CsAgO (I4/mmm)
functional: r2SCAN+rVV10
rms displacement along one axis at 0 K (Cs): 0.047 Å
rms displacement along one axis at 0 K (Ag): 0.046 Å
rms displacement along one axis at 0 K (O): 0.067 Å

In$_{2}$S$_{3}$ (Cc), -4.5% axial strain in the [010] direction
functional: DFT-r2SCAN
hole mass (harmonic mean over directions): 1.155 m_e
energy relative to the unstrained cell: 3.991 meV/atom
uniaxial stress, positive in tension: -0.968 GPa

Sn$_{3}$WO$_{6}$ (R-3)
functional: evGW0 from r2SCAN
least direct gap by evGW0: 1.81 eV

Ta4CoSi (I422), +0.8% uniaxial strain along [110]
functional: DFT-r2SCAN
lowest optical phonon at the zone centre (negative if imaginary): 92.30 cm⁻¹

SrCo$_{4}$Ge$_{6}$ (I-42m)
functional: DFT-r2SCAN
bulk modulus: 129 GPa

Tl$_{2}$MgUSe$_{4}$ (P2/m)
functional: r2SCAN+rVV10 shifted to the HSE06 gap
refractive index at 589 nm (at 52° from a): 2.92
refractive index at 589 nm (along b): 3.09
refractive index at 589 nm (at 35° from c): 3.09

Ta$_{2}$MoZn (P4/mmm)
functional: HSEsol
volume: 16.0 Å³ per atom

La$_{2}$ZrSe$_{5}$ (Pnma)
functional: r2SCAN+rVV10
energy above hull: 0.0 meV/atom
cohesive energy: 5.60 eV/atom
density: 6.39 g/cm³

CoPd$_{2}$Pt (P4/mmm)
functional: DFT-r2SCAN
mean Bader basin volume (Co): 10.7 Å³
mean Bader basin volume (Pd): 14.7 Å³
mean Bader basin volume (Pt): 16.4 Å³

Rh$_{2}$Pt (0001) (P-3m1), 6.6 Å thick
functional: DFT-HSE06
work function: 5.06 eV

Mn$_{2}$InTaO$_{6}$ (R3)
functional: DFT-r2SCAN
lattice constant a: 5.363 Å
lattice constant c: 14.22 Å
density: 7.055 g/cm³
mean distance to the nearest neighbour: 2.026 Å

L10 MnAl
functional: vdW-DF2
density of states within about 0.4 eV of the Fermi level: 0.639 states/eV per atom
spin polarisation near the Fermi level: -29.50 %
largest spin moment on one atom: 2.271 μB
measured: MnAl (τ, P4/mmm): ordered moment 1.94 μB (for Mn)

BiSbAlS$_{4}$I (Cm)
functional: DFT (LDA)
electron effective mass: 0.40 electron masses

Ir$_{3}$AgCu$_{4}$ (Cm), (001) plane strained biaxially by +1%, remaining dimensions unchanged
functional: PET-OMAD-S (machine-learned potential)
energy relative to the unstrained cell: 3.885 meV/atom
mean in-plane stress, positive in tension: 4.566 GPa

Ba6RhAs2Cl3 (C2/m)
functional: r2SCAN+rVV10
energy above hull: 0.0 meV/atom
cohesive energy: 4.22 eV/atom
density: 4.72 g/cm³

Ni$_{2}$TiIn (P4/mmm)
functional: DFT-r2SCAN
plasma frequency: 4.04 eV
rms Fermi velocity: 4.30 ×10⁵ m/s
resistivity times mean free path: 14.5 ×10⁻¹⁶ Ω m²
lowest plasma frequency: 3.00 eV
highest plasma frequency: 4.47 eV
resistivity times mean free path along best axis: 12.1 ×10⁻¹⁶ Ω m²

Ca$_{2}$TiPt$_{7}$P$_{3}$ (I-4m2)
functional: DFT-r2SCAN
plasma frequency: 2.55 eV
rms Fermi velocity: 3.14 ×10⁵ m/s
resistivity times mean free path: 26.3 ×10⁻¹⁶ Ω m²
lowest plasma frequency: 1.71 eV
highest plasma frequency: 2.88 eV
resistivity times mean free path along best axis: 20.3 ×10⁻¹⁶ Ω m²

RaBPO5 (P3221)
functional: DFT-r2SCAN
electron density of states mass: 0.44 m_e
effective density of conduction states at 300 K: 7.3e+18 per cm³
distance to the next conduction band: 1.32 eV
hole mass: 2.8 m_e
hole density of states mass: 2.7 m_e
effective density of valence states at 300 K: 1.1e+20 per cm³

Pd6Se (P4/mmm)
functional: DFT-PBEsol
shear modulus: 49 GPa
Young's modulus: 134 GPa

In$_{2}$Po$_{5}$ (C2/m), free-standing 2D crystal, 2-layer
functional: r2SCAN+D3(BJ)
cleavage energy: 0.36 J/m²

CH$_{7}$N$_{9}$ (P2$_{1}$/c)
functional: r2SCAN with spin–orbit coupling
valence spin splitting: 0.00 meV
valence spin splitting coefficient α: 0.00 eV Å
conduction spin splitting: 0.00 meV
conduction spin splitting coefficient α: 0.00 eV Å

W$_{31}$Cd (Fm-3m)
functional: DFT-r2SCAN
formation energy: 0.08 eV per atom

Mg$_{4}$VO$_{5}$ (R-3m)
functional: r2SCAN+U
density: 4.01 g/cm³
energy above competing phases: 8 meV/atom

SrMgZnF$_{6}$ (P-31c)
functional: DFT-r2SCAN
bulk over shear modulus: 2.50
longitudinal sound speed: 5.43 km/s
transverse sound speed: 2.77 km/s
mean sound speed: 3.11 km/s
Debye temperature: 385 K
minimum lattice thermal conductivity: 1.1 W/(m K)

BaSrMgSbP (Cmc2$_{1}$)
functional: r2SCAN and r2SCAN+rVV10
remark: signs depend on the cell's orientation
electrons' part of the Pockels coefficient (r33): 1.85 pm/V
electrons' part of the Pockels coefficient (r42): -0.02 pm/V
electrons' part of the Pockels coefficient (r13): -0.03 pm/V
electrons' part of the Pockels coefficient (r51): -0.03 pm/V
electrons' part of the Pockels coefficient (r23): -0.02 pm/V

YScSi$_{4}$CN$_{6}$ (P6$_{3}$mc)
functional: DFT-r2SCAN
distance to the next valence band: 0.00 eV

Sr$_{2}$Sn(001) on a gallium phosphide (100) substrate
functional: r2SCAN+rVV10
work of separation: 1.24 J/m²
shortest distance across: 2.57 Å
interface dipole: -1.62 eV

YCrIrO$_{6}$ (P-31c)
functional: r2SCAN+U
gap slope with pressure: -5.6 meV/GPa
calculated gap slope with log volume: 0.89 eV
calculated least direct gap slope with log volume: 0.04 eV
log moment slope with log volume: 0.53
hydrostatic bulk modulus: 157 GPa

alpha-B2O3 (P3121)
functional: strained cells' levels (r2SCAN, without spin-orbit coupling)
electrons' deformation potential: 1.7 eV

CsBaBr$_{3}$ (Pnma)
functional: DFT-HSE06
calculated smallest direct gap: 5.524 eV

C$_{28}$H$_{28}$CuN$_{2}$O$_{8}$ (P-1)
functional: r2SCAN+rVV10 shifted to the HSE06 gap
onset of direct absorption at 1 per μm: 4.30 eV
calculated onset above band gap: 1.44 eV
onset of direct absorption at 10 per μm: 4.87 eV
direct absorption at 589 nm: 0.00 per μm
efficiency of an ideal solar cell 0.5 μm thick by direct absorption: 0.8 %

Ba$_{2}$AgZnSn$_{2}$ (P-6m2)
functional: DFT-r2SCAN
elastic constant (C11): 80.8 GPa
elastic constant (C12): 35.4 GPa
elastic constant (C13): 19.8 GPa
elastic constant (C33): 55.4 GPa
elastic constant (C44): 23.0 GPa